Simulation summary

Formula; Space group; Method; Remark; AFM transition temperature TN with 4f local moments omitted [K]; TMF (4f moments excluded) [K]; Curie-Weiss temperature ΘCW (4f moments not included) [K]; Total magnon bandwidth W_mag [meV]; Maximum magnon velocity [km/s]
ErCoSi; Pnma; r²SCAN; The state that began with all its spins parallel has moments of quite other sizes, and lies 27 meV per spin above this order in r2SCAN, which is far less than in the model. So its spins don't follow the model, and none of these values can be relied on; 203; 280; -193; 364; 83